Simulation summary

| formula | symmetry | theory | hole mass along the b-axis [m_e] | hole effective mass at 17° from the a axis [m_e] | valence-band hole effective mass at an angle of 17° to the reciprocal axis c* [m_e] |
|---|---|---|---|---|---|
| monoclinic K2 O6 Sc2 Sn1 | C2/m | r2SCAN | 2.5 | 2.8 | 9.0 |